With r²SCAN+rVV10, we obtain for W3MoSe6S2 in P3m1 a bulk over shear modulus of 1.39, a longitudinal sound speed of 3.58 km/s, a transverse sound speed of 2.17 km/s, a mean sound speed of 2.40 km/s, a Debye temperature of 263 K and a minimum lattice thermal conductivity of 0.60 W/(m K).
With r2SCAN meta-GGA, we obtain for NiSn(BO₃)₂ in #148 (remark: the magnetic order is undecided) a net magnetic moment of 0.20 μB/atom.
Calculations on ordered BiSb₂O₄Br₀.₅Cl₀.₅ in #139 (with the lattice vectors of In₂Sb₄O₈BrCl) with r2SCAN meta-GGA yield an elastic Debye temperature of 345.0 K.
With r2SCAN meta-GGA, we obtain for ZnIn₁₂Bi₃ in #123 a plasma frequency of 5.94 eV, a rms Fermi velocity of 9.47 ×10⁵ m/s, a resistivity times mean free path of 14.4 ×10⁻¹⁶ Ω m², a lowest plasma frequency of 5.86 eV, a highest plasma frequency of 6.10 eV and a resistivity times mean free path along best axis of 14.2 ×10⁻¹⁶ Ω m².